Calculated properties

Q: What does PBEsol give for a (10-10) slab of Y3RuAl3Sn2 in P-62m (18.6 Å thick film)?
A: The work function Φ is 3.46 eV.

Q: What does HSE06+D3 give for an isolated sheet of InAlS3 in Cmc21 (layer count 1)?
A: The conduction band minimum below the vacuum level is 4.22 eV.